Calculated properties

1. BaMg₇O₈ (P6̄m2): DFT (r2SCAN) unit-cell volume 177.5 Å³, number of atoms in the cell 16, volume per atom 11.09 Å³
2. GeSc₂Te₄ (I4̄m2): DFT (PBEsol) unit cell volume (14 atoms) 391.4 Å³, volume per atom 27.96 Å³
3. InO₆Y₃ (Ibca): r2SCAN+rVV10 unit cell volume (80 atoms) 1151 Å³
4. AgAlO₂ (I4̄2d): r2SCAN+rVV10 unit cell volume (Z = 4) 200.5 Å³
5. AgCoSn₂ (Pmn2₁): PET-OMat-S (machine-learned potential) cell volume V 161.1 Å³, number of atoms in the cell 8
6. HfInSc₂ (P4/mmm): DFT (r2SCAN) volume of the unit cell (Z = 1) 91.13 Å³
7. Nb2Co3As6 (C2/m): r2SCAN+rVV10 unit cell volume (Z = 2) 339.5 Å³
8. La₃Pt₄Si₂ (C2/m): DFT (r2SCAN) unit cell volume (Z = 2) 404.3 Å³, volume per atom 22.46 Å³